Simulation summary

Ti7TaN8 (space group Fm-3m) was studied in Eliashberg theory (on r2SCAN's linear response, with PBEsol's spin-orbit correction), where its r2SCAN electronic specific heat coefficient γ, including any spin-orbit correction equals 30.27 mJ/(mol K²), its anisotropic Eliashberg T_c (r2SCAN, with any spin-orbit correction) equals 17.3 K, its EPC constant λ equals 0.94, its superconducting T_c within the isotropic approximation to Eliashberg theory equals 16.8 K, its relative spread of the superconducting gap over the Fermi surface (r2SCAN, with any SOC correction) equals 35 % and its London magnetic penetration depth of the defect-free crystal (r2SCAN plus any SOC correction) equals 36 nm.
Within r2SCAN with the coupling to phonons, AlCuLi2Si2 (space group P-4m2) (spin-orbit: if heavy) is found to have a r2SCAN electronic specific heat coefficient γ, including any spin-orbit correction of 5.72 mJ/(mol K²).
Within r2SCAN with the coupling to phonons, AlSi2 (space group I41/amd) (spin-orbit: if heavy) is found to have a r2SCAN electronic specific heat coefficient γ, including any spin-orbit correction of 2.56 mJ/(mol K²).
Within r2SCAN with the coupling to phonons, Ni3Si4 (space group R-3m) is found to have a r2SCAN electronic specific heat coefficient γ, including any spin-orbit correction of 7.07 mJ/(mol K²).
BSeTa (space group R-3m) was studied in Eliashberg theory (on r2SCAN's linear response, with PBEsol's spin-orbit correction), where its r2SCAN electronic specific heat coefficient γ, including any spin-orbit correction equals 1.47 mJ/(mol K²), its anisotropic Eliashberg T_c (r2SCAN, with any spin-orbit correction) equals 0.0 K, its EPC constant λ equals 0.27, its superconducting T_c within the isotropic approximation to Eliashberg theory equals 0.0 K, its λ_ep⟨(ħω)²⟩ in r²SCAN, including any correction for spin–orbit coupling equals 416 meV² and its logarithmic average phonon frequency ω_log in r2SCAN, including any spin-orbit correction equals 24.2 meV.
C4Hf3Nb (space group R-3m) was studied in Eliashberg theory (on r2SCAN's linear response, with PBEsol's spin-orbit correction), where its r2SCAN electronic specific heat coefficient γ, including any spin-orbit correction equals 6.97 mJ/(mol K²), its anisotropic Eliashberg T_c (r2SCAN, with any spin-orbit correction) equals 4.0 K, its EPC constant λ equals 0.57, its T_c (iso. Eliashberg, r2SCAN, incl. any SOC correction) equals 3.8 K, its relative spread of the superconducting gap over the Fermi surface (r2SCAN, with any SOC correction) equals 30 % and its London magnetic penetration depth of the defect-free crystal (r2SCAN plus any SOC correction) equals 58 nm.
B2BeSc (space group Cmcm) (spin-orbit: if heavy) was studied in r2SCAN with the coupling to phonons, where its r2SCAN electronic specific heat coefficient γ, including any spin-orbit correction equals 2.43 mJ/(mol K²).
Within Eliashberg theory (on r2SCAN's linear response, with PBEsol's spin-orbit correction), OTh (space group Fm-3m) is found to have a r2SCAN electronic specific heat coefficient γ, including any spin-orbit correction of 2.19 mJ/(mol K²), an anisotropic Eliashberg T_c (r2SCAN, with any spin-orbit correction) of 0.2 K, an EPC constant λ of 0.36, a superconducting T_c within the isotropic approximation to Eliashberg theory of 0.2 K, an intrinsic London penetration depth of 38 nm and a clean-limit coherence length (r2SCAN, with any SOC correction) of 5231 nm.
Within r2SCAN with the coupling to phonons, Ag5Al6 (space group C2/m) is found to have a r2SCAN electronic specific heat coefficient γ, including any spin-orbit correction of 10.53 mJ/(mol K²).
Within r2SCAN with the coupling to phonons, Ni3ZnN (space group Pm-3m) (spin-orbit: if heavy) is found to have a r2SCAN electronic specific heat coefficient γ, including any spin-orbit correction of 10.67 mJ/(mol K²).
Within r2SCAN with the coupling to phonons, CoCuNi2Si4 (space group R-3m) (spin-orbit: if heavy) is found to have a r2SCAN electronic specific heat coefficient γ, including any spin-orbit correction of 6.78 mJ/(mol K²).
Within r2SCAN with the coupling to phonons, Ge2Nd2Zn15 (space group R-3m) is found to have a r2SCAN electronic specific heat coefficient γ, including any spin-orbit correction of 14.55 mJ/(mol K²).
Hf6NiBi2 (space group P-62m) was studied in Eliashberg theory (on r2SCAN's linear response, with PBEsol's spin-orbit correction), where its r2SCAN electronic specific heat coefficient γ, including any spin-orbit correction equals 17.07 mJ/(mol K²), its anisotropic Eliashberg T_c (r2SCAN, with any spin-orbit correction) equals 0.2 K, its EPC constant λ equals 0.38, its superconducting T_c within the isotropic approximation to Eliashberg theory equals 0.1 K, its London magnetic penetration depth of the defect-free crystal (r2SCAN plus any SOC correction) equals 72 nm and its ξ_clean equals 2532.5 nm.
AgCs3 (space group P63/mcm) (spin-orbit: if heavy) was studied in r2SCAN with the coupling to phonons, where its r2SCAN electronic specific heat coefficient γ, including any spin-orbit correction equals 10.25 mJ/(mol K²).
CuNi6Zr2 (space group C2/m) was studied in r2SCAN with the coupling to phonons, where its r2SCAN electronic specific heat coefficient γ, including any spin-orbit correction equals 18.12 mJ/(mol K²).
Ti5C4H (space group C2/m) was studied in r2SCAN with the coupling to phonons, where its r2SCAN electronic specific heat coefficient γ, including any spin-orbit correction equals 8.18 mJ/(mol K²).
B2 AlRu (spin-orbit: if heavy) was studied in r2SCAN with the coupling to phonons, where its r2SCAN electronic specific heat coefficient γ, including any spin-orbit correction equals 5.04 mJ/(mol K²).
Within Eliashberg theory (on r2SCAN's linear response, with PBEsol's spin-orbit correction), Cu4Si4Th3 (space group Immm) is found to have a r2SCAN electronic specific heat coefficient γ, including any spin-orbit correction of 23.18 mJ/(mol K²), an anisotropic Eliashberg T_c (r2SCAN, with any spin-orbit correction) of 1.1 K, an EPC constant λ of 0.47, a superconducting T_c within the isotropic approximation to Eliashberg theory of 0.8 K, a London magnetic penetration depth of the defect-free crystal (r2SCAN plus any SOC correction) of 78 nm and a clean-limit coherence length (r2SCAN, with any SOC correction) of 387 nm.